DFT results

Formula, Space group, Method, Remark, Result
Al1 Sn1 Ta4, I422, r2SCAN meta-GGA, -, volume of the unit cell (12 atoms) 218.7 Å³
Cu1 Ga2 Hf1, Cmcm, r2SCAN+D3(BJ), -, volume of the unit cell (16 atoms) 246.0 Å³; volume per atom 15.38 Å³
C1 Si7, Pmm2, HSE03, -, volume of the unit cell (8 atoms) 137.4 Å³; volume per atom 17.18 Å³
Ta3 W13, Amm2, EAM (force field), -, volume of the unit cell 517.1 Å³; number of formula units Z 2
Pd2SnAs, P21/c, r2SCAN meta-GGA, -, volume of the unit cell (Z = 4) 294.4 Å³
Hf6AlP2, I4/mmm, r2SCAN+rVV10, -, volume of the unit cell (Z = 2) 361.8 Å³
Co5 Mo2 Ni4 W1, Pmm2, DFT (PBEsol), -, volume of the unit cell 135.5 Å³; number of formula units Z 1
La1 Pd2 Sn2, I4/mmm, r2SCAN meta-GGA, -, volume of the unit cell 231.2 Å³; number of atoms in the cell 10; volume per atom 23.12 Å³
Ag8 N16 Nb1 P7, C2, r2SCANh, -, volume of the unit cell 1467 Å³; number of atoms in the cell 128
B3 C5 La2, Amm2, DFT (PBE), -, volume of the unit cell (Z = 2) 228.4 Å³
Cd4BeSe5, I-4, r2SCAN+rVV10, -, volume of the unit cell 512.0 Å³; number of atoms in the cell 20; volume per atom 25.60 Å³
Au2 B2 C1 La1, I4/mmm, MACE-MPA-0 (machine-learned potential), -, volume of the unit cell (12 atoms) 178.7 Å³
As4 Ca1 Mn8 Sr1, P2/m, r2SCAN meta-GGA, "doubtful: the cells may be in different spin or electronic states, so their differences needn't come from the stated change", volume of the unit cell 249.6 Å³; number of formula units Z 1; volume per atom 17.83 Å³
B2 MgAg, -, vdW-DF2, -, volume of the unit cell 39.54 Å³; number of formula units Z 1; volume per atom 19.77 Å³
AgPdBr5, P-1, r2SCAN+rVV10, -, volume of the unit cell 373.1 Å³; number of formula units Z 2; volume per atom 26.65 Å³
YbHf2Zr2N4, C2/m, r2SCAN meta-GGA, -, volume of the unit cell 243.5 Å³; number of formula units Z 2